| crystal | space group | case | functional | remark | result | experimental value |
|---|---|---|---|---|---|---|
| Sn<sub>3</sub>CaBa<sub>3</sub> | #63 | - | r²SCAN | - | bulk modulus 29 GPa | - |
| LiAl(PO4)(OH) | P-1 | - | r²SCAN | - | field gradient Vzz (Li) 0.116 ×10²¹ V/m²; field gradient's asymmetry (Li) 0.79; quadrupole coupling size (Li) 0.112 MHz; highest NQR line (Li) 0.061 MHz; field gradient Vzz (H) 3.67 ×10²¹ V/m²; field gradient's asymmetry (H) 0.08 | - |
| monoclinic perovskite bismuth manganite | #15 | - | LDA | - | formation energy -1.62 eV/atom | - |
| MoSc<sub>6</sub>O<sub>12</sub> | #148 | Mo-on-Sc antisite defect | DD-RSH-CAM | further charges may be stable | transition level above valence band (+3/+2) 3.16 eV; transition level below conduction band (+3/+2) 1.49 eV; transition level above valence band (+2/+1) 3.47 eV; transition level below conduction band (+2/+1) 1.18 eV | - |
| A15 triniobium aluminide | #223 | - | r2SCANh | - | lattice constant a 5.170 Å | a = 5.187 Å (A15, pressed powder fired in helium) |
| LaYS<sub>3</sub> (lanthanum yttrium sulfide) | #62 | at 300 K | r²SCAN | - | median speed (heat carriers along the best direction) 2.3 km/s; median lifetime (heat carriers along the best direction) 5.3 ps | - |
| Ca<sub>2</sub>Ba<sub>2</sub>Sb<sub>2</sub>O | #139 | at 600 K | r2SCAN+rVV10 | - | median speed (heat carriers along the worst direction) 1.6 km/s; median lifetime (heat carriers along the worst direction) 10 ps | - |
| Zr2Al4C5 | R-3m | (0001) surface, ending in Al over C | r²SCAN | - | outer atoms move out from slab middle (Al) -0.10 Å | - |
| rhombohedral germanium telluride (11-20)/copper gallium telluride (110) interface | - | - | r2SCAN+rVV10 | - | work of separation 0.70 J/m²; shortest distance across 2.64 Å; interface dipole -0.01 eV | - |
| Nb<sub>5</sub>Si<sub>3</sub> (pentaniobium trisilicide) | #140 | Nb(3d5/2) photoemission peak | HSE | - | binding energy from the Fermi level 202.12 eV | - |
| Sc2Pt2Bi | P4/mbm | - | r²SCAN | - | interband ε2 (3 eV) 14; interband ε2 (5 eV) 10 | - |
| Ti<sub>3</sub>Zr<sub>2</sub>Pb<sub>4</sub>BaO<sub>15</sub> | #6 | - | r²SCAN | - | energy above hull 26 meV/atom; cohesive energy 6.03 eV/atom; density 7.43 g/cm³; formation energy with spin-orbit coupling -2.720 eV/atom | - |
| ordered GaSb<sub>0.25</sub>As<sub>0.75</sub> | #215 | (110)-oriented surface, Ga<sub>2</sub>As<sub>2</sub>-terminated, with Ga<sub>2</sub>SbAs beneath, from the bulk band edges | HSE | - | surface ionization energy 5.06 eV | - |
| Al<sub>3</sub>O<sub>3</sub>N | #166 | electrons as charge carriers | r2SCAN+SOC | - | highest power factor over relaxation time (300 K) 2.6 ×10¹⁰ W/(m K² s); highest power factor over relaxation time (600 K) 7.1 ×10¹⁰ W/(m K² s); highest power factor over relaxation time (900 K) 13 ×10¹⁰ W/(m K² s) | - |
| MnSr<sub>3</sub>As<sub>3</sub> | #62 | at 600 K | r2SCAN+rVV10 | metallic, and in good metals electrons carry most of the heat; the lattice part leaves out scattering by electrons, so may be too high | lattice thermal conductivity (a) 0.53 W/(m K); lattice thermal conductivity (b) 1.2 W/(m K); lattice thermal conductivity (c) 0.68 W/(m K) | - |
| Ga<sub>2</sub>IrRu | #123 | - | HSEsol+SOC | - | computed band gap 0.00 eV | - |